RuPS (P21/c) | r²SCAN | elastic shear modulus 129 GPa | elastic modulus (E) 315 GPa | Poisson coefficient 0.22 | mass density 6.04 g/cm3 | K 184 GPa | A^U 0.36; vs experimental value: density 6.04 g/cm³ (arsenopyrite type, 298 K, X-ray density)